Within r2SCAN meta-GGA, LiSr2ScSi2 (Ibam) is found to have an energy above hull of 0.0 meV/atom, a cohesive energy of 3.66 eV/atom and a density of 3.00 g/cm³. ordered Hg0.8Cd0.2Se (I-4m2) was studied in HSE06 hybrid DFT (remark: without spin-orbit coupling), where its computed band gap equals 0.09 eV. Within r2SCAN+rVV10 with HSE06 band edges, a Si-on-Zn antisite in chalcopyrite ZnSiSb2 (in the growth that favours it most) (remark: further charges may be stable) is found to have a formation energy with Fermi level at valence band top (charge +2) of 0.97 eV, a formation energy with Fermi level at valence band top (charge +1) of 1.70 eV, a formation energy with Fermi level at valence band top (charge 0) of 2.23 eV and a formation energy with Fermi level at valence band top (charge -1) of 3.51 eV. CuNi2TeO6 (P1) (at 600 K) was studied in r2SCAN+U, where its lattice thermal conductivity within one 100 nm grain (a) equals 3.3 W/(m K), its lattice thermal conductivity within one 100 nm grain (b) equals 3.0 W/(m K) and its lattice thermal conductivity within one 100 nm grain (c) equals 3.1 W/(m K). Within r2SCAN meta-GGA, CrGe3 (P-3m1) is found to have a density of 5.44 g/cm³, an energy above competing phases of 120 meV/atom, a cohesive energy of 3.67 eV/atom and a states at Fermi level of 0.15 per eV per atom. Within r2SCAN meta-GGA, calcite-type indium orthoborate (10-14) (R-3c) (O termination above InBO, from the bulk band edges) is found to have a surface electron affinity of 4.08 eV. Within r2SCAN+rVV10, Tl2BaSnTe4 (P-421c) is found to have a formation energy of -0.77 eV/atom. PdPtAu2 (R3m) was studied in r2SCAN meta-GGA, where its absorption of a small sphere in water (400 to 700 nm) equals 19 μm²/μm³ and its absorption of a small sphere in water (700 to 1350 nm) equals 4.2 μm²/μm³. A vacant Sr site in Sr2MgBiSb (Cmc21) (site 4a at 0 0.03 0) was studied in HSE06 hybrid DFT (remark: further charges may be stable), where its transition level above valence band (+2/-1) equals 0.04 eV, its transition level below conduction band (+2/-1) equals 1.14 eV, its transition level above valence band (-1/-2) equals 0.10 eV and its transition level below conduction band (-1/-2) equals 1.08 eV. Within GW (G0W0 from r2SCAN), Hf2Ni2InBi (I-42d) is found to have a quasiparticle weight at valence top of 0.76 and a quasiparticle weight at conduction bottom of 0.72. Within r2SCAN meta-GGA, ordered Ta1.5Nb0.5GeC (P3m1) is found to have a plasma frequency of 4.58 eV, a rms Fermi velocity of 6.22 ×10⁵ m/s, a resistivity times mean free path of 15.5 ×10⁻¹⁶ Ω m², a lowest plasma frequency of 4.52 eV, a highest plasma frequency of 4.69 eV and a resistivity times mean free path along best axis of 14.7 ×10⁻¹⁶ Ω m². Mg3RuO6 (R-3) was studied in r2SCAN meta-GGA (remark: may be too low, without LO-TO splitting), where its highest phonon frequency equals 763 cm-1.